According to G0W0@r²SCAN, Rb2NaMnF6 [I4/mmm] (start: r²SCAN) has a G0W0 quasiparticle band gap (r2SCAN starting point) of 4.84 eV, a smallest direct QP gap between same-spin bands from single-shot GW on r2SCAN of 4.89 eV, an energy separation between spin-up and spin-down conduction band edges from one-shot GW on r2SCAN of 1.69 eV and an exchange splitting of the valence band maximum from G₀W₀ on top of r²SCAN of 3.18 eV.